Calculated properties

crystal & space group & method & volume [Å³ per atom] \\
\hline
Cr2 Mn1 O24 P6 Ti3 & P1 & r²SCAN+U & 12.4 \\